{"compound": "Mg2PuSb2", "space_group": "P-3m1", "method": "HSE06", "calculated energy gap for one spin direction [eV]": 1.27}